DFT results

Formula & Space group & Theory & Remark & Result \\
\hline
Pt2ZnGe2 & P-3m1 & TM & doubtful: the cell isn't fully relaxed & unit cell volume (Z = 1) 82.37 Å³ \\
Rh$_4$TaMg$_3$ & Pmmm & r2SCAN & - & unit cell volume 121.0 Å³; number of formula units Z 1 \\
Al$_2$CoPt$_2$Pd$_4$ & Cm & PBEsol & - & unit cell volume 250.8 Å³; number of formula units Z 2 \\
ZnPt$_2$ScLa & I$\bar{4}$m2 & HISS & - & unit cell volume 209.5 Å³; number of formula units Z 2 \\
RuCs$_4$O$_4$ & I4/m & HSE06 & not the ground state & unit cell volume 453.0 Å³; number of formula units Z 2; volume per atom 25.17 Å³ \\
Ti4TaC5 & I4/mmm & PBEsol & - & unit cell volume 202.8 Å³; number of formula units Z 2; volume per atom 10.14 Å³ \\
Ta$_4$ON$_4$ & I4/m & r2SCAN & - & unit cell volume 199.8 Å³; number of atoms in the cell 18; volume per atom 11.10 Å³ \\
Cs2SnO2 & P-1 & MACE-MPA-0 (machine-learned potential) & - & unit cell volume 591.5 Å³; number of formula units Z 4 \\